DFT (r2SCAN) predicts that Ba2LaAg2TaO8 (#123) has a product of resistivity and electron mean free path along the least favourable axis of 696 ×10⁻¹⁶ Ω m².

DFT (r2SCAN) predicts that Ru2GaGe (P4/mmm) has a product of resistivity and electron mean free path along the least favourable axis of 9.43 ×10⁻¹⁶ Ω m².

DFT (r2SCAN) predicts that LaHfFe10 (#47) has a product of resistivity and electron mean free path along the least favourable axis of 29.4 ×10⁻¹⁶ Ω m² and a spin polarization P of the electric current of 41 %.

DFT (r2SCAN) predicts that SrNiPtGe2 (#119) has a product of resistivity and electron mean free path along the least favourable axis of 14.3 ×10⁻¹⁶ Ω m².

DFT (r2SCAN) gives MgPt3Ga3 (#148) a product of resistivity and electron mean free path along the least favourable axis of 28.2 ×10⁻¹⁶ Ω m².

DFT (r2SCAN) predicts that MgZr5Ni6 (#71) has a product of resistivity and electron mean free path along the least favourable axis of 21.0 ×10⁻¹⁶ Ω m².

DFT (r2SCAN) predicts that Y3Al2 (#127) has a product of resistivity and electron mean free path along the least favourable axis of 33.2 ×10⁻¹⁶ Ω m².

DFT (r2SCAN) predicts that CrRh4 (#87) has a product of resistivity and electron mean free path along the least favourable axis of 6.52 ×10⁻¹⁶ Ω m² and a spin polarization P of the electric current of 68 %.